First-principles data

When GaAlN2 in P3m1, trigonal is calculated with PET-MAD-S 1.6 (machine-learned potential), the volume of the conventional unit cell (12 atoms) is 130.8 Å³.
We ran rev-vdW-DF2 on SeOCl2 in Pca21, orthorhombic and found that its unit cell volume (16 atoms) is 363.5 Å³.
We ran r2SCAN meta-GGA on CsCdSb in P63/mmc, hexagonal and found that its unit cell volume is 245.3 Å³ and its number of atoms in the cell is 6.
We ran r2SCAN+U on Mn2V3O8 in C2/m, monoclinic and found that its conventional cell volume is 285.5 Å³ and its number of atoms in the cell is 26.
When TaF5 in I4/m, tetragonal is calculated with PBE+D3(BJ) (remark: doubtful), the unit cell volume is 182.2 Å³ and the number of formula units Z is 2.
We ran MS2 on Ag2Al2SeS3 in C2, monoclinic and found that its unit cell volume is 348.8 Å³ and its number of formula units Z is 2.
We ran HSE06+D3 on YTi6S13Cl in R3 and found that its unit-cell volume (hexagonal axes, 63 atoms) is 1318 Å³.
We ran DFT (PBEsol) on MgHg3S2Te2 in Pm and found that its volume of the unit cell is 233.0 Å³ and its number of formula units Z is 1.
We ran PET-OMat-S (machine-learned potential) on CsN3 in R-3m, rhombohedral and found that its cell volume V (hexagonal axes) is 344.6 Å³ and its number of atoms in the cell is 12.
We ran PET-OMat-S (machine-learned potential) on Ag2Cd2In2TeSe5 in P1, triclinic and found that its volume of the conventional unit cell is 363.8 Å³, its number of formula units Z is 1 and its volume per atom is 30.32 Å³.
We ran HSE06 hybrid DFT on TiTa2V3C3 in P3m1, trigonal and found that its unit cell volume is 108.1 Å³ and its number of formula units Z is 1.
We ran optB88-vdW on WCu2Ag in P4/mmm and found that its volume of the unit cell (4 atoms) is 58.53 Å³ and its volume per atom is 14.63 Å³.
When Nb3Au2 in I4/mmm is calculated with r2SCAN+rVV10, the unit cell volume (Z = 2) is 175.0 Å³.
When LiTiAl6 in Fm-3m is calculated with r2SCAN meta-GGA, the unit cell volume is 499.2 Å³ and the number of formula units Z is 4.
We ran r2SCAN+D3(BJ) on AuPS2 in Pm and found that its unit cell volume (4 atoms) is 87.54 Å³.
We ran r2SCAN meta-GGA on ZrPd2Ag in I4/mmm and found that its volume of the unit cell is 133.5 Å³, its number of formula units Z is 2 and its volume per atom is 16.69 Å³.